Q: What does r2SCAN+rVV10 give for the (101) surface of anti-Ruddlesden–Popper Ba4As2O (I4/mmm) (ending in BaO over Ba, from the bulk band edges)?
A: The surface ionization potential (IP) is 2.13 eV.

Task: estimate the HSE result for a (1 1 2) slab of aluminium orthovanadate (AlVO₄) (I4̄) (top layer a half layer of O, then 2 O and AlV, from the bulk band edges).
Answer: surface ionization potential (IP) 9.66 eV

Task: estimate the r²SCAN result for spinel zinc aluminum selenide(1 1 1) surface.
Answer: surface ionization potential (IP) 5.53 eV

Task: estimate the HSE result for Bi₄Al₂Sr₃(1 0 0) surface (C2/c) (top layer Al, then Bi, from the bulk band edges).
Answer: surface ionization potential (IP) 3.92 eV

Q: What does HSE give for trigonal tellurium(112̄0) surface (top layer Te, then 2 Te, from the bulk band edges)?
A: The surface ionization potential (IP) is 5.01 eV.
Experimentally, Te (P3121) has a surface ionisation energy of 4.9 eV (photoemission threshold).

Q: What does r²SCAN give for the (101) surface of MgCdSi2P4 (I-4) (ending in half a plane of P over Cd, from the bulk band edges)?
A: The surface ionization potential (IP) is 5.31 eV.

Q: What does r²SCAN give for Al₂CTe(1 0 1) surface (I4̄2d)?
A: The surface ionization potential (IP) is 4.67 eV.

Q: What does HSE give for La₂Ca₃Si₄(1 1 1̄) surface (P2₁/c) (top layer a half layer of Ca, then La, from the bulk band edges)?
A: The surface ionization potential (IP) is 2.47 eV.

Q: What does GGA-PBEsol give for the (111) surface of Li2PtH6 (Fm-3m) (15.3 Å film)?
A: The surface ionization potential (IP) is 5.99 eV.

Task: estimate the r²SCAN result for SrBaSiO₄(1 0 1̄) surface (P2₁/m).
Answer: surface ionization potential (IP) 4.13 eV

Q: What does r²SCAN give for the (110) surface of MgAlON (Pca21) (ending in MgO over AlN, from the bulk band edges)?
A: The surface ionization potential (IP) is 5.11 eV.

Task: estimate the r²SCAN result for Sn₆SiO₈(1 1 0) surface (F4̄3m) (top layer 2 Sn, then O, from the bulk band edges).
Answer: surface ionization potential (IP) 5.09 eV

Q: What does r2SCAN+rVV10 give for Ga₂SiTe(1 1 0) surface (I4̄2d)?
A: The surface ionization potential (IP) is 4.97 eV.

Q: What does r2SCAN+rVV10 give for a (0001) slab of stannic sulfide (SnS₂) (R3̄m)?
A: The surface ionization potential (IP) is 7.08 eV.
When SnS2 (P-3m1) is measured, the surface ionisation energy is 6.54 eV.

Task: estimate the SCAN+rVV10 result for BiAsS₃(0 0 1) surface (Pnma) (19.5 Å thick film).
Answer: surface ionization potential (IP) 5.68 eV

Task: estimate the HSE result for TiSrBaSe₄(1 0 1̄) surface (P2₁/m) (top layer Sr, then Se, from the bulk band edges).
Answer: surface ionization potential (IP) 4.93 eV